CaCuSn₃ [Cmmm, no. 65]
functional: r2SCAN meta-GGA
density of states at the Fermi level with spin-orbit coupling: 0.30 per eV per atom